Simulation summary

DFT-HSE06 gives Lu2SbTe [C2/m] a volume of the conventional unit cell (Z = 2) of 223.3 Å³.
DFT-r2SCAN predicts that BCuS₂ [No. 166] has a unit cell volume (hexagonal axes, 12 atoms) of 170.0 Å³.
MACE-MPA-0 (machine-learned potential) gives magnesium metaniobate (MgNb₂O₆) [No. 113] a volume of the unit cell of 218.1 Å³ and a number of formula units Z of 2.
DFT (LDA) predicts that Ga₃RuZn₂ [No. 166] has a cell volume V (hexagonal axes) of 269.8 Å³, a number of atoms in the cell of 18 and a volume per atom of 14.99 Å³.